Calculations on TlScS₂ [No. 194] with DFT-r2SCAN yield a stiffness coefficient c11 of 99.5 GPa, a stiffness coefficient c12 of 32.7 GPa, a stiffness coefficient c13 of 31.9 GPa, a stiffness coefficient c33 of 109 GPa and a stiffness coefficient c44 of 26.8 GPa.

With r²SCAN+rVV10 and r²SCAN, we obtain for BaZnSnS₄ [No. 43] a stiffness coefficient c44 of 14.8 GPa, a stiffness coefficient c55 of 25.5 GPa and a stiffness coefficient c66 of 15.7 GPa.

With DFT-r2SCAN, we obtain for CaScPt2Ga [I-4m2] a stiffness coefficient c11 of 119 GPa, a stiffness coefficient c12 of 89.1 GPa, a stiffness coefficient c13 of 87.5 GPa, a stiffness coefficient c33 of 186 GPa, a stiffness coefficient c44 of 20.0 GPa and a stiffness coefficient c66 of 51.4 GPa.

With DFT-r2SCAN, we obtain for Y₂Rh₂Zn₁₅ [No. 166] a stiffness coefficient c11 of 183 GPa, a stiffness coefficient c12 of 61.8 GPa, a stiffness coefficient c13 of 65.7 GPa, a stiffness coefficient c33 of 174 GPa, a stiffness coefficient c44 of 41.1 GPa and a stiffness coefficient c14 of -3.2 GPa.

With r²SCAN+U, we obtain for BiFeVO₅ [No. 2] a stiffness coefficient c24 of 4.5 GPa, a stiffness coefficient c25 of 4.4 GPa, a stiffness coefficient c26 of 4.3 GPa, a stiffness coefficient c34 of 2.6 GPa, a stiffness coefficient c35 of -19.5 GPa and a stiffness coefficient c36 of 11.1 GPa.

With DFT-r2SCAN, we obtain for BaZn [No. 63] a stiffness coefficient c44 of 6.9 GPa, a stiffness coefficient c55 of 0.4 GPa and a stiffness coefficient c66 of 11.2 GPa.

Calculations on Sc₄SnAsTe₂ [No. 10] with DFT-r2SCAN yield a stiffness coefficient c44 of 54.9 GPa, a stiffness coefficient c55 of 53.9 GPa, a stiffness coefficient c66 of 45.0 GPa, a stiffness coefficient c15 of -15.8 GPa, a stiffness coefficient c25 of 15.8 GPa and a stiffness coefficient c35 of 0.1 GPa.

Calculations on Pr2Mn3Sb4S12 [P-1] with DFT-r2SCAN yield a stiffness coefficient c11 of 75.4 GPa, a stiffness coefficient c12 of 26.0 GPa, a stiffness coefficient c13 of 24.1 GPa, a stiffness coefficient c22 of 69.5 GPa, a stiffness coefficient c23 of 29.1 GPa and a stiffness coefficient c33 of 83.2 GPa.